We ran r²SCAN+rVV10 with HSE06 band edges on the erbium vacancy in spinel MgEr$_{2}$Se$_{4}$ (remark: further charges may be stable) and found that its unpaired electron count excluding 4f shells at charge +3 is 0.00, its unpaired electron count excluding 4f shells at charge +2 is 1, its unpaired electron count excluding 4f shells at charge +1 is 0.00, its unpaired electron count excluding 4f shells at charge -2 is 1 and its unpaired electron count excluding 4f shells at charge -3 is 0.00.